[HSE06+SOC] Cu2ZnSiSe4 [I-4], holes: highest power factor normalised by the relaxation time at 300 K = 12 ×10¹⁰ W/(m K² s), highest power factor normalised by the relaxation time at 600 K = 40 ×10¹⁰ W/(m K² s), highest power factor normalised by the relaxation time at 900 K = 66 ×10¹⁰ W/(m K² s)
[r2SCAN+U] monoclinic ordered PuBr1.5Cl0.5 [C2/m, No. 12]: volume = 33.9 Å^3/atom